compound & method & unit cell volume [Å³] & number of formula units Z \\
\hline
K2NiF4-type F4Rb2Zn & DFT-HSE06 & 239.8 & 2 \\